At the r²SCAN level, TiW2Al6 (C222, orthorhombic) (at a pressure of 12 GPa) shows a longest Ti bond length in the first coordination shell of 2.762 Å and a volumetric strain of -6.871 %.